Simulation summary

Calculations on TlSmSe2 [R-3m] with GW (G₀W₀@r2SCAN) (remark: 4f levels left out) yield a calculated least direct gap of 3.22 eV, a quasiparticle weight at valence top of 0.79, a quasiparticle weight at conduction bottom of 0.79, a calculated band gap with spin-orbit coupling of 2.23 eV and a calculated least direct gap with spin-orbit coupling of 3.05 eV. With HSE06, we obtain for Rb₂TlScF₆ [R3̄] a calculated least direct gap of 6.22 eV, a calculated band gap with spin-orbit coupling of 5.92 eV and a calculated least direct gap with spin-orbit coupling of 5.92 eV. Calculations on Tl₃CeSc₂S₆ [C2/m] with HSE06 yield a calculated least direct gap of 2.19 eV. Calculations on CsAgZn₂Cl₆ [C2/c] with HSE06 yield a calculated least direct gap of 4.31 eV and a calculated band gap with spin-orbit coupling of 4.24 eV.